Calculated properties

Crystal & Space group & Functional & Remark & Result \\
\hline
SrTeO3 & C2 & r²SCAN & - & elastic constant C46 2.4 GPa \\
CuInZrSeS2 & Cmcm & r²SCAN & elastically unstable & elastic constant C11 110 GPa; elastic constant C12 19.0 GPa; elastic constant C13 14.3 GPa; elastic constant C22 44.5 GPa; elastic constant C23 15.7 GPa; elastic constant C33 123 GPa \\
ZrRhAu2 & P4/nmm & r²SCAN & - & elastic constant C11 219 GPa; elastic constant C12 138 GPa; elastic constant C13 151 GPa; elastic constant C33 218 GPa; elastic constant C44 75.4 GPa; elastic constant C66 62.1 GPa \\
Sc2RhGa8 & P4/mmm & r²SCAN & - & elastic constant C11 170 GPa; elastic constant C12 42.1 GPa; elastic constant C13 64.9 GPa; elastic constant C33 174 GPa; elastic constant C44 46.1 GPa; elastic constant C66 33.6 GPa \\